Computed values

Within DFT (r2SCAN), CsLiSO3·2H2O (space group Cm) is found to have a magnetic moment of 0.00 μB/atom.
Within r2SCAN+rVV10, Hg3TeBr6 (space group P1, no. 1) is found to have a formation energy of -0.46 eV/atom.
Within DFT (r2SCAN), KZn2(BO3)Cl2 (space group R32) is found to have a formation energy of -2.04 eV/atom.
Within DFT (r2SCAN), Li3FeMoO5 (space group P1) is found to have a volume of 8.8 Å³/atom.
Li2TcI6 (space group P-31m) was studied in r2SCAN+rVV10, where its density equals 5.19 g/cm³, its energy above competing phases equals 91 meV/atom and its cohesive energy equals 2.72 eV/atom.
Within GFN1-xTB (tight binding), rock-salt lead monoselenide (-2.4% biaxial strain parallel to (001), zero out-of-plane strain) (remark: without LO-TO splitting) is found to have a highest zone-center phonon of 47 cm-1. Measurements on unstrained PbSe (Fm-3m) find a zone-centre TO phonon of 5.4 meV, or 43.6 cm⁻¹ (far-infrared reflection).
Within DFT-PBE, Cs2AgMoCl6 (space group Fm-3m) is found to have a formation energy of -1.31 eV/atom.
Within r2SCAN+rVV10, Ba2Cd2I (space group P6_3/mmc, no. 194) is found to have a volume of 39.1 Å³/atom.